Hf4PS5 [#12]; r2SCAN; Hf 5d orbital occupancy per atom: 2.9; P 3p orbital occupancy per atom: 3.8; occupied P 3p band center relative to the Fermi level: -4.91 eV; S 3p orbital occupancy per atom: 4.6; occupied S 3p band center relative to the Fermi level: -4.15 eV
V4GeAsN2 [P-6m2]; r2SCAN; V 3d orbital occupancy per atom: 3.8; occupied V 3d band center relative to the Fermi level: -2.69 eV; Ge 4s orbital occupancy per atom: 1.5; occupied Ge 4s band center relative to the Fermi level: -9.12 eV; Ge 4p orbital occupancy per atom: 2.9; occupied Ge 4p band center relative to the Fermi level: -3.69 eV